AgN2Te [P-1] / r2SCAN+D3(BJ) / volume of the conventional unit cell 208.5 Å³ / number of atoms in the cell 8 / volume per atom 26.07 Å³
K2NbO3(OH) [Cm] / PBE0 / cell volume V 220.3 Å³ / number of formula units Z 2
zinc-blende gallium nitride / LAK / unit cell volume (Z = 4) 94.33 Å³
Fe2Pt3PdNi2 [Pmm2] / PBEsol / unit cell volume 104.9 Å³ / number of atoms in the cell 8
Sc4FeBi [C2/c] / r²SCAN / unit cell volume 546.2 Å³ / number of atoms in the cell 24
Ba2CrNiO6 [P4/mmm] / PET-OMat-S (machine-learned potential) (remark: doubtful: it relaxed to a cell whose proportions differ from the given one's by over 8%) / cell volume V 130.6 Å³ / number of formula units Z 1
Rb2KTlBr4 [P2/m] / PET-OMat-S (machine-learned potential) / unit cell volume 325.7 Å³ / number of formula units Z 1
Hg4SiGe3S4 [Cm] / PET-OMAD-S (machine-learned potential) / unit-cell volume (24 atoms) 526.0 Å³ / volume per atom 21.92 Å³
inverse perovskite Ti3InC / vdW-DF2 / unit cell volume 81.36 Å³ / number of atoms in the cell 5
tantalum pentoxide (Ta2O5) [Pbam] / PET-MAD-S 1.6 (machine-learned potential) / unit cell volume (Z = 2) 247.1 Å³
Ba3Ti2Te6 [I4/mmm] / PBEsol / unit cell volume 760.3 Å³ / number of atoms in the cell 22 / volume per atom 34.56 Å³
CdSnI3Br [Cm] / rev-vdW-DF2 / unit-cell volume 443.1 Å³ / number of formula units Z 2